Simulation summary

r2SCAN+rVV10 with HSE06 band edges predicts that P63mc CdS(10-10) on F-43m YNiBi(100) has a valence band step from YNiBi to CdS of -2.52 eV and a conduction band step from YNiBi to CdS of -0.54 eV.

r2SCAN+rVV10 predicts that tetragonal Sn(100)/cubic InP(110) (remark: this method failed a lab check: work of separation) has a work of separation of 0.785 J m⁻².

r2SCAN gives RuAg3O3F3 [No. 146] a 4d-projected electron count per Ag site in the occupied bands of 9.8, a centroid of the occupied Ag 4d PDOS (E_F = 0) of -2.16 eV, a 4d-projected electron count per Ru site in the occupied bands of 5.5, a centroid of the occupied Ru 4d PDOS (E_F = 0) of -4.91 eV, a 2p-projected electron count per O site in the occupied bands of 4.8 and a centroid of the occupied O 2p PDOS (E_F = 0) of -3.98 eV.

r2SCAN+rVV10 gives C8H10F3N3O3 [No. 2] an electron effective mass for density of states calculations of 6.1 m_e, an effective density of states for electrons at T = 300 K of 3.8e+20 cm^-3, an E_CB2 − E_CB1 of 0.00 eV, an effective mass of holes of 3.1 m_e, a m_h* (DOS) of 4.4 m_e and a VB effective density of states at 300 K of 2.3e+20 cm^-3.

r2SCAN+rVV10 gives C7H16F3NO3S [No. 2] an electric field gradient (EFG) V_zz at nitrogen nuclei of 1.95 ×10²¹ V/m², an asymmetry parameter η of the N EFG tensor of 0.83, an absolute value of eQV_zz/h at the nitrogen nucleus of 0.965 MHz, a highest NQR transition frequency for N of 0.923 MHz, an electric field gradient (EFG) V_zz at sulfur nuclei of 2.55 ×10²¹ V/m² and an asymmetry parameter η of the S EFG tensor of 0.53.

r2SCAN+rVV10 gives MnOSe [Pnma] (at 600 K) a median v_g of heat-carrying phonons along the direction of lowest κ of 1.4 km/s and a τ_median of heat carriers along the axis of smallest κ of 39 ps.

r2SCAN+rVV10 shifted to the HSE06 gap gives TiZrS6 [No. 6] a static refractive index n(0) of 2.90, an electronic dielectric constant of 8.40, a RI at 589 nm of 3.41, a long-wavelength refractive-index anisotropy of 0.316, a birefringence Δn at 589 nm of 0.813 and a photon energy at which the direct absorption coefficient reaches 1 μm⁻¹ of 1.68 eV.

r2SCAN gives Al3Ni2Y [No. 191] a wavelength of the dip in reflectivity of 550 nm and a reflectance at the dip of 44 %.

r2SCAN gives zeta-V4C3 an interband part of Im ε(ω) at a photon energy of 3 eV of 18 and an interband part of Im ε(ω) at a photon energy of 5 eV of 12.

r2SCAN+rVV10 gives C12H8CuIN4 [No. 2] an electron effective mass for density of states calculations of 6.7 m_e, an effective density of states for electrons at T = 300 K of 4.4e+20 cm^-3, an E_CB2 − E_CB1 of 0.01 eV, an effective mass of holes of 4.5 m_e, a m_h* (DOS) of 7.9 m_e and a VB effective density of states at 300 K of 5.6e+20 cm^-3.

r2SCAN predicts that K2LiMnH6 [P-3m1] has an electron effective mass for density of states calculations of 2.2 m_e, an effective density of states for electrons at T = 300 K of 8.5e+19 cm^-3, a splitting between the lowest CB and the next like-spin CB of 0.13 eV, an energy separation to the opposite-spin conduction band minimum of 0.44 eV, an effective mass of holes of 41 m_e and a m_h* (DOS) of 20 m_e.

r2SCAN predicts that Cs4RbCd3F12 [Im-3m] has a g(E_F) of 0.23 per eV per atom.

r2SCAN predicts that Zn2P2S7 [No. 5] has an elastic stiffness constant C46 of 2.8 GPa.

r2SCAN+rVV10 gives Cu3YSb2 [No. 164] (NSP calculation) a density of 7.71 g/cm3, a cohesive energy (E_coh) of 4.09 eV atom⁻¹ and a DOS at E_F of 0.085 per eV per atom.

r2SCAN predicts that NiV3Hf2 [No. 166] has a bare conduction-electron plasma energy E_p of 3.26 eV, a minimum unscreened ħω_p over polarizations of 2.78 eV, a lowest bulk plasmon energy of 19.70 eV, a LSPR quality factor −ε′/ε″ (λ = 633 nm) of 0.31, a percentage of solar radiation absorbed by an opaque slab of 36 % and a daylight transmittance of a 10 nm film of 21 %.

r2SCAN+U predicts that the (101) CrBa3O5 surface [No. 140] (a half-occupied layer of O termination above O and Ba) has a perpendicular relaxation of the outermost oxygen atoms away from the slab's central plane of -0.48 Å.

r2SCAN+rVV10 gives GaLaBr [No. 164] a shortest Ga–Ga bond length of 2.56 Å, a minimum lanthanum–bromine bond distance d_min of 3.08 Å and a minimum lanthanum–gallium bond distance d_min of 3.08 Å.

r2SCAN predicts that CdSbO2Cl [C2/m] has a volume per atom of 17.7 Å³ per atom.

r2SCAN predicts that CaAg3Ta11O30 [R3] has a volume per atom of 12.4 Å³ per atom.

HSE06 predicts that KAuS2 [Cmcm] has a formation energy of -0.60 eV atom⁻¹.

r2SCAN gives Ga2In2Ba [No. 139] a ρλ along the worst axis of 32.2 ×10⁻¹⁶ Ω m².

HSE06 gives InAgGeSe4 [No. 82] an electronic dielectric constant of 7.25, a refractive index of 2.69, a linear birefringence of 0.006, a normal-incidence reflectance below the band gap of 0.210 and an electronic polarizability of 29.3 Å³ per formula unit.

HSE06 predicts that the hafnium self-interstitial in hafnium silicate (HfSiO4) [No. 141] has a ZPL position for electron capture by a center of charge +4 of 4.01 eV, a mean phonon energy of the q → q − 1 electron-capture transition with q = +4 of 55 meV and a full width at half maximum of the emission band at 300 K for electron capture at charge +4 of 0.78 eV.

r2SCAN+rVV10 shifted to the HSE06 gap predicts that AlCaCl5 [No. 15] has a static refractive index n(0) of 1.62, an electronic dielectric constant of 2.64, a RI at 589 nm of 1.64, a long-wavelength refractive-index anisotropy of 0.031, a birefringence Δn at 589 nm of 0.034 and an Abbe number of 47.